intermetallic ZrAgIn (space group P6_3/mmc) by HSE12s => density of states within about 0.2 eV of the Fermi level 0.592 states/eV per atom
intermetallic Zr2Ag3 (space group P4/nmm), biaxially strained by +2% in the (100) plane by HSE => density of states within about 0.2 eV of the Fermi level 0.468 states/eV per atom, mean in-plane stress, positive in tension 1.700 GPa
SrNi2As2 (strontium nickel arsenide) (space group I4/mmm) by optB88-vdW => density of states within about 0.2 eV of the Fermi level 0.624 states/eV per atom
Au3In3BiSb2 (gold indium bismuth antimonide) (space group P3m1), (11-20) face, thickness t = 6.9 Å by GGA-PBEsol (remark: doubtful) => density of states within about 0.2 eV of the Fermi level 0.255 states/eV per atom
BaZnAlSi2 (barium zinc aluminum silicide) (space group I-4m2), (100) face, thickness t = 8.9 Å by r2SCAN+SOC => density of states within about 0.2 eV of the Fermi level 0.253 states/eV per atom
C3 Ge5 (space group Cm), biaxially strained by +1% in the (001) plane by GGA-PBEsol => density of states within about 0.2 eV of the Fermi level 0.121 states/eV per atom
Ca2 Ge3 La1 Pd1 Pt2 (space group Amm2) by optPBE-vdW => density of states within about 0.2 eV of the Fermi level 0.553 states/eV per atom
InRuAs (indium ruthenium arsenide) (space group P-62m) by LDA => density of states within about 0.2 eV of the Fermi level 0.724 states/eV per atom
C1 Hf3 N2 Nb1 (space group Imm2), uniaxial strain ε = -1% along [001] by optB88-vdW => density of states within about 0.2 eV of the Fermi level 0.464 states/eV per atom
intermetallic TaTi2MoCo2 (space group Fmm2) by HSE => density of states within about 0.2 eV of the Fermi level 0.715 states/eV per atom
hcp gold, initially HCP by LDA => density of states within about 0.2 eV of the Fermi level 0.292 states/eV per atom, mean Fermi velocity 13.31 10⁵ m/s
S1 Sb4 Sc5(100) slab (space group I4/mmm), thickness t = 8.1 Å by v2-sregTM => density of states within about 0.2 eV of the Fermi level 0.467 states/eV per atom
MgSc2ZrO (magnesium scandium zirconium oxide) (space group P4/mmm) by r²SCAN => density of states within about 0.2 eV of the Fermi level 0.625 states/eV per atom, Drude plasma energy (mean over directions) 3.640 eV, Drude plasma energy (in the basal plane) 3.344 eV, Drude plasma energy (along c) 4.170 eV, resistivity times mean free path, ρλ (mean over directions) 14.63 10⁻¹⁶ Ω m², resistivity times mean free path, ρλ (in the basal plane) 17.18 10⁻¹⁶ Ω m²
La3LuCo4Sn2 (space group Amm2), at 4.5 GPa by BEEF-vdW => density of states within about 0.2 eV of the Fermi level 0.908 states/eV per atom, spin polarisation near the Fermi level -17.17 %, largest spin moment on one atom 0.638 μB
SrAl (space group Cmcm) by MS1 (remark: doubtful: it relaxed to a cell whose proportions differ from the given one's by over 8%) => density of states within about 0.2 eV of the Fermi level 0.601 states/eV per atom, mean Fermi velocity 4.543 10⁵ m/s
intermetallic Zr3Fe2Cu (space group Cmmm) by MS-B86bl => density of states within about 0.2 eV of the Fermi level 0.598 states/eV per atom
VWTiHf2N5 (space group Imm2) by GGA-PBEsol => density of states within about 0.2 eV of the Fermi level 0.455 states/eV per atom
Pd7Au2 (space group P-31m) by LDA (VWN) => density of states within about 0.2 eV of the Fermi level 1.605 states/eV per atom
intermetallic MgTiZn2(110) slab (space group Fm-3m), thickness t = 8.9 Å by r2SCAN+D3(BJ) (remark: doubtful) => density of states within about 0.2 eV of the Fermi level 0.688 states/eV per atom
Hf2Nb2CN3 (space group Pmm2) by LAK => density of states within about 0.2 eV of the Fermi level 0.312 states/eV per atom
Y3Li2Ag (space group P4/mmm) by r²SCAN => density of states within about 0.2 eV of the Fermi level 0.822 states/eV per atom, Drude plasma energy (mean over directions) 3.759 eV, Drude plasma energy (in the basal plane) 4.053 eV, Drude plasma energy (along c) 3.088 eV, resistivity times mean free path, ρλ (mean over directions) 15.38 10⁻¹⁶ Ω m², resistivity times mean free path, ρλ (in the basal plane) 13.46 10⁻¹⁶ Ω m²
intermetallic Nb5WCo4 (space group P4/mmm) by WC => density of states within about 0.2 eV of the Fermi level 1.118 states/eV per atom
RuCu2O5 (ruthenium copper oxide) (space group I4mm) by r2SCAN+D3(BJ) => density of states within about 0.2 eV of the Fermi level 0.225 states/eV per atom
LaInGaSn (space group Pmmm) by r²SCAN => density of states within about 0.2 eV of the Fermi level 0.464 states/eV per atom, Drude plasma energy (mean over directions) 5.962 eV, resistivity times mean free path, ρλ (mean over directions) 13.36 10⁻¹⁶ Ω m²
La2CuSi (space group Pmmm) by WC => density of states within about 0.2 eV of the Fermi level 0.789 states/eV per atom
elemental gallium (Ga) (space group Pa-3) by LDA (remark: doubtful) => density of states within about 0.2 eV of the Fermi level 0.358 states/eV per atom
intermetallic W2IrNi (space group Pmm2), uniaxial strain ε = +3% along [100] by r²SCAN => density of states within about 0.2 eV of the Fermi level 0.620 states/eV per atom, mean Fermi velocity 4.310 10⁵ m/s, uniaxial stress, positive in tension 12.67 GPa
Pt2FeNi (space group Imm2) by r²SCAN => density of states within about 0.2 eV of the Fermi level 0.568 states/eV per atom, mean Fermi velocity 4.331 10⁵ m/s, spin polarisation near the Fermi level -50.14 %, largest spin moment on one atom 3.248 μB
Ca3In2Sn (space group Cmmm) by HSE (remark: doubtful) => density of states within about 0.2 eV of the Fermi level 0.263 states/eV per atom
As3 Sc4 Se1 (space group Cmmm) by OFR2 => density of states within about 0.2 eV of the Fermi level 0.242 states/eV per atom
GdSnO (gadolinium tin oxide) (space group P4/nmm) by GGA-PBEsol => density of states within about 0.2 eV of the Fermi level 0.217 states/eV per atom, spin polarisation near the Fermi level 3.45 %, largest spin moment on one atom 6.750 μB
intermetallic MoNi2Cu (space group I4/mmm) by GGA-PBEsol => density of states within about 0.2 eV of the Fermi level 1.125 states/eV per atom, mean Fermi velocity 1.954 10⁵ m/s